{"formula": "rock-salt lanthanum arsenide(100) slab", "case": "top layer LaAs, then LaAs", "xc": "r2SCAN+rVV10", "surface energy [J/m2]": 0.77}
{"formula": "Ti3NbIn2C2(10-11) slab", "sg": "P3m1, no. 156", "xc": "DFT (PBEsol)", "surface energy [J/m2]": 2.18}
{"formula": "CuMgSi3N5(110) slab", "sg": "Cc, no. 9", "xc": "r2SCAN+rVV10", "remark": "may be polar", "surface energy [J/m2]": 1.81}
{"formula": "Sr3Ag4In4(121) slab", "sg": "Immm, no. 71", "case": "top layer In, then Ag", "xc": "r2SCAN meta-GGA", "surface energy [J/m2]": 0.64}
{"formula": "Hf5CuSb3(11-20) slab", "sg": "P6_3/mcm, no. 193", "xc": "r2SCAN meta-GGA", "surface energy [J/m2]": 1.44}
{"formula": "ScInSe2(11-20) slab", "sg": "R-3m, no. 166", "case": "7.7 Å film", "xc": "SevenNet-0 (machine-learned potential)", "surface energy [J/m2]": 0.41}
{"formula": "Sc4ZrAg(110) slab", "sg": "P4/mmm, no. 123", "case": "9.0 Å film", "xc": "DFT-LDA", "remark": "doubtful: it includes the strain energy of another functional's geometry", "surface energy [J/m2]": 1.29}
{"formula": "Ca3Sn2Se5(114) slab", "sg": "I4/mmm, no. 139", "xc": "r2SCAN+rVV10", "surface energy [J/m2]": 0.56}
{"formula": "Pd4AuB(20-1) slab", "sg": "C2/c, no. 15", "xc": "r2SCAN meta-GGA", "surface energy [J/m2]": 1.46}
{"formula": "AlB2-type hafnium diboride(10-11) slab", "case": "14.9 Å film", "xc": "PET-OMat-S (machine-learned potential)", "surface energy [J/m2]": 2.73}
{"formula": "ordered InSe0.5S0.5(100) slab", "sg": "P2/m, no. 10", "case": "13.9 Å film", "xc": "r2SCAN meta-GGA", "remark": "doubtful: it includes the strain energy of another functional's geometry", "surface energy [J/m2]": 0.76}
{"formula": "TaOsAs(100) slab", "sg": "Pnma, no. 62", "xc": "r2SCAN+rVV10", "surface energy [J/m2]": 1.61}
{"formula": "CoAl2Si2(100) slab", "sg": "C2/m, no. 12", "case": "top layer 2 Al, then Si", "xc": "r2SCAN meta-GGA", "surface energy [J/m2]": 1.29}
{"formula": "PdPtSi2(11-1) slab", "sg": "P2_1/m, no. 11", "xc": "r2SCAN meta-GGA", "surface energy [J/m2]": 1.28}
{"formula": "Ta6Mo(101) slab", "sg": "I4/mmm, no. 139", "case": "9.6 Å film", "xc": "r2SCAN+SOC", "remark": "doubtful: it includes the strain energy of another functional's geometry", "surface energy [J/m2]": 2.94}
{"formula": "Mo3C2(01-12) slab", "sg": "R-3c, no. 167", "xc": "r2SCAN meta-GGA", "surface energy [J/m2]": 2.37}
{"formula": "TiNiPd2(111) slab", "sg": "P4/mmm, no. 123", "case": "no spin", "xc": "r2SCAN meta-GGA", "surface energy [J/m2]": 1.82}
{"formula": "Rb4PbP2Se8", "sg": "Ibam", "case": "(010) surface", "xc": "r2SCAN+rVV10", "surface energy [J/m2]": 0.27}
{"formula": "Hf6NiAlSb(11-20) slab", "sg": "P-62c, no. 190", "case": "no spin", "xc": "r2SCAN meta-GGA", "surface energy [J/m2]": 1.93}
{"formula": "Ti2MoC3", "sg": "Pnma", "case": "(001) surface, 9.1 Å film", "xc": "HSE06 hybrid DFT", "remark": "doubtful: it includes the strain energy of another functional's geometry", "surface energy [J/m2]": 3.49}
{"formula": "La3MgN(100) slab", "sg": "Pm-3m, no. 221", "xc": "r2SCAN+rVV10", "surface energy [J/m2]": 0.87}
{"formula": "Ca5Al2Bi6(130) slab", "sg": "Pbam, no. 55", "xc": "r2SCAN meta-GGA", "surface energy [J/m2]": 0.52}
{"formula": "Cu8OsSi3Se12(-133) slab", "sg": "P1, no. 1", "xc": "r2SCAN meta-GGA", "remark": "may be polar", "surface energy [J/m2]": 0.37}
{"formula": "MgLaIrGe2(100) slab", "sg": "I-4m2, no. 119", "case": "8.3 Å film", "xc": "BEEF-vdW", "remark": "doubtful: it includes the strain energy of another functional's geometry", "surface energy [J/m2]": 1.21}
{"formula": "Zn2Sn2SbAs3(201) slab", "sg": "C2, no. 5", "xc": "r2SCAN+rVV10", "surface energy [J/m2]": 0.77}
{"formula": "LaBiAl2O6(110) slab", "sg": "Cmc2_1, no. 36", "xc": "r2SCAN meta-GGA", "surface energy [J/m2]": 1.21}
{"formula": "ThCr2Si2-type LaIr2Si2(105) slab", "xc": "DFT (PBEsol)", "surface energy [J/m2]": 1.77}
{"formula": "RuRh2Pt6(010) slab", "sg": "C2/m, no. 12", "case": "5.8 Å film", "xc": "r2SCAN+SOC", "remark": "doubtful: it includes the strain energy of another functional's geometry", "surface energy [J/m2]": 2.31}
{"formula": "CaPr3Zn2(001) slab", "sg": "P4/mmm, no. 123", "xc": "r2SCAN meta-GGA", "surface energy [J/m2]": 0.59}